First-principles data

Ti₂S (space group No. 194), on the lattice of Hf2S by PBEsol+DMFT -> electronic heat capacity coefficient 7.542 mJ/(mol K²)
Ru₂CoPt₄Cu (space group No. 123) by PBEsol+DMFT -> electronic heat capacity coefficient 82.64 mJ/(mol K²)
Ru (space group No. 194) by DFT-r2SCAN -> constant-pressure heat capacity at room temperature 24.7 J/(mol K), mass-specific heat capacity at room temperature 0.245 J/g·K, electronic heat capacity 0.7 J/(mol K); vs measured: Ru (hcp, P63/mmc): heat capacity = 24.06 J/(mol K) (298 K)
CrB-type VB by PBEsol+DMFT -> electronic heat capacity coefficient 1.822 mJ/(mol K²)
Ti3Si (space group Pm-3n) by PBEsol+DMFT -> electronic heat capacity coefficient 16.796 mJ/(mol K²)
TaCo₂Al₃ (space group No. 123) by PBEsol+DMFT -> electronic heat capacity coefficient 10.086 mJ/(mol K²)
CoPd₁₂Au₃ (space group No. 123) by DFT-r2SCAN -> convex hull distance ΔE_hull 9 meV per atom, E_coh per atom 4.06 eV/atom, D(E_F) 0.96 per eV per atom, unrenormalized Sommerfeld coefficient γ_0 36.2 mJ/(mol K²), mass density 13.12 g/cm³, E_form (SOC) -0.049 eV/atom
CaIrSi2 (space group Cmcm) by DFT-r2SCAN -> convex hull distance ΔE_hull 75 meV per atom, E_coh per atom 5.38 eV/atom, D(E_F) 0.33 per eV per atom, unrenormalized Sommerfeld coefficient γ_0 3.08 mJ/(mol K²), mass density 6.57 g/cm³, E_form (SOC) -0.739 eV/atom
HfTaMo₁₄ (space group No. 65) by DFT-r2SCAN -> convex hull distance ΔE_hull 18 meV per atom, E_coh per atom 5.87 eV/atom, D(E_F) 0.50 per eV per atom, unrenormalized Sommerfeld coefficient γ_0 18.7 mJ/(mol K²), mass density 11.03 g/cm³, E_form (SOC) -0.052 eV/atom
ScZrNi₂ (space group No. 225) by DFT-r2SCAN -> lowest Γ-point phonon frequency excluding acoustic modes (imaginary reported as negative) 61.47 1/cm, average linear thermal expansion coefficient at room temperature 16.14 ppm/K, Grüneisen parameter at room temperature 2.519, Cp (300 K) 101.60 J/(mol K), 298.15 K entropy 163.24 J/(mol K)
Li₂NbO₃ (space group No. 71) by DFT-r2SCAN -> convex hull distance ΔE_hull 82 meV per atom, E_coh per atom 5.56 eV/atom, D(E_F) 0.22 per eV per atom, unrenormalized Sommerfeld coefficient γ_0 3.12 mJ/(mol K²), mass density 4.69 g/cm³
Ba₂Pt₄Zn₃Ge (space group No. 115) by DFT-r2SCAN -> convex hull distance ΔE_hull 94 meV per atom, E_coh per atom 4.23 eV/atom, D(E_F) 0.55 per eV per atom, unrenormalized Sommerfeld coefficient γ_0 12.9 mJ/(mol K²), mass density 10.59 g/cm³, E_form (SOC) -0.686 eV/atom